Computed values

cesium cadmium chloride (space group P6₃/mmc, no. 194) was studied in r²SCAN-L, where its cell volume V equals 298.9 Å³ and its number of formula units Z equals 2.
Within PBEsol, Al3 Ga1 N3 Sb1 (space group Amm2, no. 38) is found to have a unit cell volume of 225.1 Å³ and a number of atoms in the cell of 16.